Computed values

Within DFT (r2SCAN), PaBeGe [I41md] is found to have a net spin moment of 0.2 Bohr magnetons per atom.
Hf3Co3Ga3H2 [P-62m] was studied in DFT (r2SCAN), where its E_f equals -0.5 eV per atom.